Calculated properties

Within r2SCAN+U, Ba3Cr2MoO9 (P6_3/mmc, no. 194) (at T = 600 K) is found to have a phonon frequency below which 50% of the heat is carried for a grain size of 100 nm of 73 cm^-1 and a phonon frequency below which 90% of the heat is carried for a grain size of 100 nm of 280 cm^-1.
Within r2SCAN+rVV10, Zr2TeS3 (C2/m) (at 600 K) is found to have a phonon frequency below which 50% of the heat is carried for a grain size of 100 nm of 49 cm^-1 and a phonon frequency below which 90% of the heat is carried for a grain size of 100 nm of 125 cm^-1.
Ga2Al2GeO8 (C2/m, no. 12) (at T = 600 K) was studied in r²SCAN, where its phonon frequency below which 50% of the heat is carried for a grain size of 100 nm equals 124 cm^-1 and its phonon frequency below which 90% of the heat is carried for a grain size of 100 nm equals 372 cm^-1.
Within r2SCAN+U, Ba3Nb2MoO9 (P-3m1, no. 164) (at T = 600 K) is found to have a phonon frequency below which 50% of the heat is carried for a grain size of 100 nm of 109 cm^-1 and a phonon frequency below which 90% of the heat is carried for a grain size of 100 nm of 320 cm^-1.
FePt3O8 (P6_3mc, no. 186) (at T = 300 K) was studied in r²SCAN, where its phonon frequency below which 50% of the heat is carried for a grain size of 100 nm equals 82 cm^-1 and its phonon frequency below which 90% of the heat is carried for a grain size of 100 nm equals 170 cm^-1.
Rb3KS2 (P-4m2) (at 300 K) was studied in r2SCAN+rVV10, where its phonon frequency below which 50% of the heat is carried for a grain size of 100 nm equals 40 cm^-1 and its phonon frequency below which 90% of the heat is carried for a grain size of 100 nm equals 72 cm^-1.
Within r2SCAN+U, Ca2BiCrO6 (P2_1/m, no. 11) (at T = 600 K) is found to have a phonon frequency below which 50% of the heat is carried for a grain size of 100 nm of 67 cm^-1 and a phonon frequency below which 90% of the heat is carried for a grain size of 100 nm of 311 cm^-1.
Within r2SCAN+U, layered LiCoO2 (R-3m) (at 300 K) is found to have a phonon frequency below which 50% of the heat is carried for a grain size of 100 nm of 217 cm^-1 and a phonon frequency below which 90% of the heat is carried for a grain size of 100 nm of 339 cm^-1.
Within r²SCAN, Al(TeO3)F (P2_1/c, no. 14) (at T = 300 K) is found to have a phonon frequency below which 50% of the heat is carried for a grain size of 100 nm of 88 cm^-1 and a phonon frequency below which 90% of the heat is carried for a grain size of 100 nm of 289 cm^-1.
Within r2SCAN+rVV10, Sn2WO5 (P2_1/c, no. 14) (at T = 300 K) is found to have a phonon frequency below which 50% of the heat is carried for a grain size of 100 nm of 34 cm^-1 and a phonon frequency below which 90% of the heat is carried for a grain size of 100 nm of 267 cm^-1.
Within r²SCAN, Cu3VTe3S (R3m, no. 160) (at T = 600 K) is found to have a phonon frequency below which 50% of the heat is carried for a grain size of 100 nm of 41 cm^-1 and a phonon frequency below which 90% of the heat is carried for a grain size of 100 nm of 72 cm^-1.
silver gallium selenide (P-4m2, no. 115) (at T = 300 K) was studied in r2SCAN+rVV10, where its phonon frequency below which 50% of the heat is carried for a grain size of 100 nm equals 61 cm^-1 and its phonon frequency below which 90% of the heat is carried for a grain size of 100 nm equals 141 cm^-1.
Within r2SCAN+U, CaCoP4O12 (C2/c, no. 15) (at T = 300 K) is found to have a phonon frequency below which 50% of the heat is carried for a grain size of 100 nm of 63 cm^-1.
Within r²SCAN, PrV2O6(IO3) (Pbcm, no. 57) (at T = 300 K) is found to have a phonon frequency below which 50% of the heat is carried for a grain size of 100 nm of 75 cm^-1 and a phonon frequency below which 90% of the heat is carried for a grain size of 100 nm of 381 cm^-1.
Within r²SCAN, K2Pd3S4 (Fddd) (at 300 K) is found to have a phonon frequency below which 50% of the heat is carried for a grain size of 100 nm of 87 cm^-1 and a phonon frequency below which 90% of the heat is carried for a grain size of 100 nm of 163 cm^-1.
Mg3MoN3 (Cmcm) (at 300 K) was studied in r²SCAN, where its phonon frequency below which 50% of the heat is carried for a grain size of 100 nm equals 105 cm^-1 and its phonon frequency below which 90% of the heat is carried for a grain size of 100 nm equals 287 cm^-1.
Within r²SCAN, Ca2FeN2 (C2/m) (at 600 K) is found to have a phonon frequency below which 50% of the heat is carried for a grain size of 100 nm of 94 cm^-1 and a phonon frequency below which 90% of the heat is carried for a grain size of 100 nm of 209 cm^-1.
Within r²SCAN, K3ScSb2O6 (P-3m1, no. 164) (at T = 300 K) is found to have a phonon frequency below which 50% of the heat is carried for a grain size of 100 nm of 71 cm^-1 and a phonon frequency below which 90% of the heat is carried for a grain size of 100 nm of 217 cm^-1.
Within r²SCAN, CaMg2Ga2N4 (Cm) (at 600 K) is found to have a phonon frequency below which 50% of the heat is carried for a grain size of 100 nm of 100 cm^-1 and a phonon frequency below which 90% of the heat is carried for a grain size of 100 nm of 310 cm^-1.
Nd2Cu(SO4)2(TeO3)2 (P-1, no. 2) (at T = 300 K) was studied in r²SCAN, where its phonon frequency below which 50% of the heat is carried for a grain size of 100 nm equals 48 cm^-1.
barium hydride iodide (P4/nmm, no. 129) (at T = 300 K) was studied in r2SCAN+rVV10, where its phonon frequency below which 50% of the heat is carried for a grain size of 100 nm equals 57 cm^-1 and its phonon frequency below which 90% of the heat is carried for a grain size of 100 nm equals 86 cm^-1.
Within r²SCAN, sodalite-type Li4Be3(AsO4)3Cl (at T = 300 K) is found to have a phonon frequency below which 50% of the heat is carried for a grain size of 100 nm of 71 cm^-1 and a phonon frequency below which 90% of the heat is carried for a grain size of 100 nm of 147 cm^-1.
Within r2SCAN+rVV10, AgCrTe2 (R3m, no. 160) (at T = 300 K) is found to have a phonon frequency below which 50% of the heat is carried for a grain size of 100 nm of 29 cm^-1 and a phonon frequency below which 90% of the heat is carried for a grain size of 100 nm of 215 cm^-1.
Within r2SCAN+rVV10, InAl3Te4 (P6_3mc, no. 186) (at T = 300 K) is found to have a phonon frequency below which 50% of the heat is carried for a grain size of 100 nm of 61 cm^-1 and a phonon frequency below which 90% of the heat is carried for a grain size of 100 nm of 92 cm^-1.
Cu2In2SeS3 (C2, no. 5) (at T = 300 K) was studied in r²SCAN, where its phonon frequency below which 50% of the heat is carried for a grain size of 100 nm equals 43 cm^-1 and its phonon frequency below which 90% of the heat is carried for a grain size of 100 nm equals 84 cm^-1.
HoPS (Pnma, no. 62) (at T = 600 K) was studied in r²SCAN, where its phonon frequency below which 50% of the heat is carried for a grain size of 100 nm equals 77 cm^-1 and its phonon frequency below which 90% of the heat is carried for a grain size of 100 nm equals 185 cm^-1.
Within r²SCAN, copper selenate (C2/c, no. 15) (at T = 300 K) is found to have a phonon frequency below which 50% of the heat is carried for a grain size of 100 nm of 63 cm^-1 and a phonon frequency below which 90% of the heat is carried for a grain size of 100 nm of 224 cm^-1.
InSnTe (R-3m, no. 166) (at T = 600 K) was studied in r2SCAN+rVV10, where its phonon frequency below which 50% of the heat is carried for a grain size of 100 nm equals 34 cm^-1 and its phonon frequency below which 90% of the heat is carried for a grain size of 100 nm equals 61 cm^-1.
Ba3Pt2O9 (R-3c) (at 300 K) was studied in r²SCAN, where its phonon frequency below which 50% of the heat is carried for a grain size of 100 nm equals 55 cm^-1 and its phonon frequency below which 90% of the heat is carried for a grain size of 100 nm equals 117 cm^-1.
Within r2SCAN+rVV10, InGa2Sb3 (Cc) (at 300 K) is found to have a phonon frequency below which 50% of the heat is carried for a grain size of 100 nm of 53 cm^-1 and a phonon frequency below which 90% of the heat is carried for a grain size of 100 nm of 111 cm^-1.
Within r2SCAN+U, rubidium vanadyl phosphate (P2_12_12_1, no. 19) (at T = 300 K) is found to have a phonon frequency below which 50% of the heat is carried for a grain size of 100 nm of 43 cm^-1 and a phonon frequency below which 90% of the heat is carried for a grain size of 100 nm of 327 cm^-1.
Within r²SCAN, calcium orthogermanate (Fddd, no. 70) (at T = 600 K) is found to have a phonon frequency below which 50% of the heat is carried for a grain size of 100 nm of 88 cm^-1 and a phonon frequency below which 90% of the heat is carried for a grain size of 100 nm of 247 cm^-1.